HfGa2Cl6 (space group P-31m) was studied in r2SCAN+rVV10, where its energy above hull equals 78 meV/atom, its cohesive energy equals 3.84 eV/atom, its density equals 3.39 g/cm³ and its formation energy with spin-orbit coupling equals -1.543 eV/atom. Within HSE06, MnCa2O4 (space group I4/mmm) (remark: not the ground state) is found to have a volume of 11.5 Å³ per atom. AlNiGe2 (space group P-3m1) was studied in r2SCAN, where its density equals 5.53 g/cm³, its energy above competing phases equals 23 meV/atom, its cohesive energy equals 4.32 eV/atom and its states at Fermi level equals 0.23 per eV per atom. The (01-12) facet of α-Cr2O3 was studied in r2SCAN+U, where its surface energy equals 1.65 J/m². Within HSE06, Pb8CdK6 (space group C2/m) is found to have a calculated band gap of 0.00 eV. Within r2SCAN, PdNi2Cr (space group P4/mmm) is found to have a field gradient Vzz (Cr) of -0.37 ×10²¹ V/m², a field gradient's asymmetry (Cr) of 0.00, a quadrupole coupling size (Cr) of 1.34 MHz, a highest NQR line (Cr) of 0.669 MHz, a field gradient Vzz (Ni) of -0.68 ×10²¹ V/m² and a field gradient's asymmetry (Ni) of 0.58. Within r2SCAN, Tl3SbBr6 (space group P21/c) is found to have a calculated Kane energy of the transition across the least direct gap of 1.51 eV. Within PBEsol, AlGa3P2Sb2 (space group C2) (-3% biaxial strain in the (100) plane, other dimensions held) is found to have a lowest optical phonon at the zone centre (negative if imaginary) of 60.15 cm⁻¹. Within HSE06 with spin–orbit coupling, electrons in ZrTe5 (space group Cm) is found to have a highest power factor over relaxation time (300 K) of 12 ×10¹⁰ W/(m K² s), a highest power factor over relaxation time (600 K) of 35 ×10¹⁰ W/(m K² s) and a highest power factor over relaxation time (900 K) of 58 ×10¹⁰ W/(m K² s). ScSbO3 (space group C2/m) was studied in HSE06, where its formation energy equals -2.40 eV per atom. Within PET-OMat-S (machine-learned potential), Al2Ga2N3P (space group P3m1) ((0001) in-plane biaxial strain of -0.8%) is found to have a lowest optical phonon at the zone centre (negative if imaginary) of 80.72 cm⁻¹. AuMnSc2C (space group P4/mmm) was studied in PET-OMat-S (machine-learned potential) (remark: not the ground state; without LO-TO splitting), where its highest zone-center phonon equals 717 cm⁻¹. Within r2SCAN, NbTaZr2Ge2 (space group Immm) is found to have a field gradient Vzz (Zr) of -6.29 ×10²¹ V/m², a field gradient's asymmetry (Zr) of 0.02, a quadrupole coupling size (Zr) of 26.8 MHz, a highest NQR line (Zr) of 8.03 MHz, a field gradient Vzz (Ta) of -5.72 ×10²¹ V/m² and a field gradient's asymmetry (Ta) of 0.88. Within r2SCAN+U, MnBaTeO6 (space group P312) (at T = 300 K) is found to have a frequency below which heat is carried in 100 nm grains (50%) of 90 cm-1 and a frequency below which heat is carried in 100 nm grains (90%) of 305 cm-1. Hf2NbRh (space group P4/mmm) was studied in r2SCAN, where its reflectance (450 nm) equals 53 %, its reflectance (550 nm) equals 60 %, its reflectance (633 nm) equals 60 % and its reflectance (650 nm) equals 61 %. Within r2SCAN, CuMoZr2 (space group P4/mmm) (in the unit cell of Zr2MoAu) is found to have a lowest optical phonon at the zone centre (negative if imaginary) of 87.75 cm⁻¹. Within r2SCAN, RbNaO4 (space group P-1) is found to have a field gradient Vzz (Rb) of 3.75 ×10²¹ V/m², a field gradient's asymmetry (Rb) of 0.34, a quadrupole coupling size (Rb) of 12.1 MHz, a highest NQR line (Rb) of 6.17 MHz, a field gradient Vzz (Na) of 0.59 ×10²¹ V/m² and a field gradient's asymmetry (Na) of 0.82. Within HSE06 with spin–orbit coupling, LiBaSb (space group P63/mmc) is found to have a undoped carriers of each sign (600 K) of 1.8e+15 per cm³ and a undoped carriers of each sign (900 K) of 1.1e+17 per cm³. ScAg2F6 (space group Pnnm) was studied in r2SCAN, where its nearest neighbours (Sc–F) equals 2.01 Å and its nearest neighbours (Ag–F) equals 2.20 Å. Within r2SCAN+rVV10, R-3m Ge4As2Te7(0001) on P63mc PbI2(0001) [4H polytype], fit 2 is found to have a work of separation of 0.196 J/m², a shortest distance across of 3.83 Å and an interface dipole of 0.00699 eV. Within r2SCAN+rVV10, neutral V_Se in antimonselite (Sb2Se3) (Wyckoff position 4c at (0.05, 0.25, 0.63), Se-rich limit) is found to have a unrelaxed formation energy of 1.96 eV and a change of net moment of 0.0 μB. Within r2SCAN, Ta4Ba5O14 (space group C2/m) is found to have a formation energy of -3.17 eV per atom. Within r2SCAN, TiNaSe2 (space group R-3m) is found to have a states at the Fermi level of 0.29 per eV per atom. ZrNbMoRu (space group F-43m) was studied in PBEsol, where its lowest optical phonon at the zone centre (negative if imaginary) equals 188.4 cm⁻¹, its electron-phonon coupling constant λ equals 0.447 and its electrons' mean free path at 300 K equals 6.618 nm.